Computed values

Within PET-OMAD-S (machine-learned potential), Co<sub>4</sub>HfScSi<sub>4</sub> in #65 is found to have a speed of sound (shear waves, polycrystal) of 3.696 km/s and a θ<sub>D</sub> from elastic constants of 519.1 K.
ordered Mg<sub>0.5</sub>Zn<sub>0.5</sub>O in #26 was studied in HSE, where its calculated band-gap energy equals 3.8 eV. When Mg0.5Zn0.5O (alloy) is measured, the band gap is 4.5 eV (film).
AlNaSSe in #33 (temperature: 300) was studied in r²SCAN, where its largest eigenvalue of κ<sub>lat</sub> (r2SCAN, phonon BTE, T = 300 K) equals 1.60 W/mK, its isotopically pure average lattice thermal conductivity at 300 K (r2SCAN, BTE) equals 1.23 W/mK, its 4-phonon to total scattering rate ratio for heat-carrying modes (phonon BTE, r2SCAN, 300 K) equals 28 % and its thermal-conductivity-weighted median phonon mean free path at 300 K from r2SCAN BTE calculations equals 19.3 nm.
⅓ F + ⅓ I + ⅓ OLi on Ge(111) at −2% strain was studied in GGA-PBEsol, where its grafting energy equals -0.754 eV per site.
Within a fit to the RPA's screening (on r2SCAN's bands), HNaTe in #160 is found to have an inverse screening length of 1.08 Å⁻¹.
Cl<sub>3</sub>HgMg in #71 was studied in HSE, where its calculated band-gap energy equals 2.1 eV.
Within GGA-PBEsol, C15 LaRu<sub>2</sub> in #227 is found to have a lowest optical phonon frequency at Γ (imaginary shown as negative) of -50.30 cm-1.
Na<sub>2</sub>O<sub>6</sub>RuTa in #14 (double counting: following, kelvin: 600) was studied in PBEsol+DMFT at 600 K, where its DMFT magnetic-ion character of the band-edge states (lesser of the two edge values, 0 if there is no gap or a broad band defines it) equals 0.0 %.